DFT results

Formula & Space group & Case & Theory & Result \\
\hline
Zr2PtCo3Si2Ge2 & Pmm2 & 1 + 1 superlattice & HSE & calculated band-gap energy 0.00 eV \\
BaTeS3 & Pnma & - & r2SCAN+rVV10 & m*$_{DOS}$ (electrons) 2.4 m_0; effective conduction band density of states (300 K) 9.2e+19 cm^-3; ΔE to next CB 0.00 eV; effective mass (holes) 1.2 m_0; hole density-of-states effective mass 2.8 m_0; effective density of states in the valence band at 300 K 1.2e+20 cm^-3 \\
RbNa2HgF8 & P-1 & - & r²SCAN & modulus of the Hg atomic spin moment with SO coupling 0.59 μ_B \\
La3Mn2Sb3O14 & R-3m & - & r2SCAN+U & E$_f$ -2.60 eV atom⁻¹ \\
Zr$_2$BiBa$_3$O$_9$ & P$\bar{3}$m1 & - & r²SCAN & incompressibility 145 GPa \\
Sr5Te4S & I4/mmm & - & r2SCAN+rVV10 & 5s orbital population per Te atom (occupied states) 1.8; mean energy of the filled tellurium 5s states measured from the valence band edge -9.77 eV; 5p orbital population per Te atom (occupied states) 5.4; mean energy of the filled tellurium 5p states measured from the valence band edge -1.34 eV; 3p orbital population per S atom (occupied states) 5.4; mean energy of the filled sulfur 3p states measured from the valence band edge -1.65 eV \\
ZnCd$_2$MgSe$_4$ & I$\bar{4}$ & - & r²SCAN & crystal density 4.93 g/cm³; energy relative to competing phases 8 meV atom⁻¹; cohesive energy per atom 2.88 eV atom⁻¹ \\
HfGd$_2$O$_5$ & Cmcm & - & r²SCAN & V$_{zz}$(Gd) 13.1 ×10²¹ V/m²; Gd-site field-gradient asymmetry parameter 0.65; magnitude of e²qQ/h at the Gd site 404 MHz; highest pure quadrupole resonance frequency of gadolinium 216 MHz; V$_{zz}$(Hf) -19.8 ×10²¹ V/m²; Hf-site field-gradient asymmetry parameter 0.99 \\
α-B$_2$CuO$_6$Sr$_2$ & - & - & r²SCAN & V$_{zz}$(Sr) 6.71 ×10²¹ V/m²; Sr-site field-gradient asymmetry parameter 0.40; magnitude of e²qQ/h at the Sr site 49.5 MHz; highest pure quadrupole resonance frequency of strontium 8.14 MHz; V$_{zz}$(Cu) -3.15 ×10²¹ V/m²; Cu-site field-gradient asymmetry parameter 0.43 \\
AlBaGe(11$\bar{2}$2) surface & P$\bar{6}$m2 & - & r²SCAN & specific surface energy 0.68 J m⁻² \\
NpMnPb$_2$S$_5$ & Cmc2$_1$ & - & r²SCAN & nearest-neighbour Mn–S distance 2.35 Å; nearest-neighbour Np–S distance 2.68 Å; nearest-neighbour Pb–S distance 2.84 Å \\
Al$_5$PdNiLa & Imm2 & - & r²SCAN & V$_{zz}$(La) 13.5 ×10²¹ V/m²; La-site field-gradient asymmetry parameter 0.02; magnitude of e²qQ/h at the La site 67.0 MHz; highest pure quadrupole resonance frequency of lanthanum 14.4 MHz; V$_{zz}$(Ni) 1.44 ×10²¹ V/m²; Ni-site field-gradient asymmetry parameter 0.72 \\
Fe$_2$(C$_2$O$_4$)(HPO$_4$)$_2$·2H$_2$O & P$\bar{1}$ & - & r2SCAN+U+rVV10 & rms displacement u$_{rms}$ of Fe along [100] at T = 298 K 0.091 Å; r.m.s. amplitude of vibration of iron parallel to the b axis at 298 K 0.089 Å; square root of the c-axis mean-square displacement (MSD) of Fe at 298 K 0.088 Å; rms displacement u$_{rms}$ of H along [100] at T = 298 K 0.169 Å; r.m.s. amplitude of vibration of hydrogen parallel to the b axis at 298 K 0.164 Å; square root of the c-axis mean-square displacement (MSD) of H at 298 K 0.172 Å \\
SnPtDy & P$\bar{6}$2m & - & r²SCAN & crystal density 12.27 g/cm³; energy relative to competing phases -151 meV atom⁻¹; total DOS at the Fermi energy 0.29 per eV per atom \\
Ga$_2$Ni$_6$Dy$_3$ & Im$\bar{3}$m & - & r²SCAN & N(E$_F$) 0.65 per eV per atom \\
RbAuF6 & R-3 & - & GGA-PBEsol & volume per atom 16.1 Å3/atom \\